Computed values

Crystal & Symmetry & Functional & Result \\
\hline
KBePO$_4$ (potassium beryllium phosphate) & Pna2$_1$ & r2SCAN meta-GGA & elastic stiffness constant C$_{44}$ 53.6 GPa; elastic stiffness constant C$_{55}$ 30.4 GPa; elastic stiffness constant C$_{66}$ 50.3 GPa \\
podlesnoite (BaC$_2$Ca$_2$F$_2$O$_6$) & - & r2SCAN meta-GGA & elastic stiffness constant C$_{44}$ 30.6 GPa; elastic stiffness constant C$_{55}$ 37.6 GPa; elastic stiffness constant C$_{66}$ 31.5 GPa \\
Au$_2$CuZn & I4/mmm & r2SCAN meta-GGA & elastic stiffness constant C$_{11}$ 212 GPa; elastic stiffness constant C$_{12}$ 80.8 GPa; elastic stiffness constant C$_{13}$ 146 GPa; elastic stiffness constant C$_{33}$ 154 GPa; elastic stiffness constant C$_{44}$ 61.8 GPa; elastic stiffness constant C$_{66}$ -0.4 GPa \\
HfTi$_2$Zn$_3$ & P4/mmm & r2SCAN meta-GGA & elastic stiffness constant C$_{11}$ 148 GPa; elastic stiffness constant C$_{12}$ 103 GPa; elastic stiffness constant C$_{13}$ 104 GPa; elastic stiffness constant C$_{33}$ 154 GPa; elastic stiffness constant C$_{44}$ 98.7 GPa; elastic stiffness constant C$_{66}$ 104 GPa \\
Gd$_3$La$_5$O$_{12}$ & P1 & r2SCAN meta-GGA & elastic stiffness constant C$_{44}$ 50.5 GPa; elastic stiffness constant C$_{55}$ 44.6 GPa; elastic stiffness constant C$_{66}$ 43.7 GPa; elastic stiffness constant C$_{14}$ -0.1 GPa; elastic stiffness constant C$_{15}$ -0.2 GPa; elastic stiffness constant C$_{16}$ -0.1 GPa \\
Fe$_5$PtRh$_4$ & P4/mmm & r2SCAN meta-GGA & elastic stiffness constant C$_{11}$ 269 GPa; elastic stiffness constant C$_{12}$ 171 GPa; elastic stiffness constant C$_{13}$ 201 GPa; elastic stiffness constant C$_{33}$ 221 GPa; elastic stiffness constant C$_{44}$ 107 GPa; elastic stiffness constant C$_{66}$ 99.2 GPa \\
CO$_8$Rb$_3$V & Cm & r2SCAN meta-GGA & elastic stiffness constant C$_{44}$ 16.0 GPa; elastic stiffness constant C$_{55}$ 14.5 GPa; elastic stiffness constant C$_{66}$ 6.7 GPa; elastic stiffness constant C$_{15}$ 1.3 GPa; elastic stiffness constant C$_{25}$ 0.3 GPa; elastic stiffness constant C$_{35}$ -0.1 GPa \\
Al$_2$CrPd$_9$ & P4/mmm & r2SCAN meta-GGA & elastic stiffness constant C$_{11}$ 213 GPa; elastic stiffness constant C$_{12}$ 155 GPa; elastic stiffness constant C$_{13}$ 159 GPa; elastic stiffness constant C$_{33}$ 214 GPa; elastic stiffness constant C$_{44}$ 89.0 GPa; elastic stiffness constant C$_{66}$ 89.1 GPa \\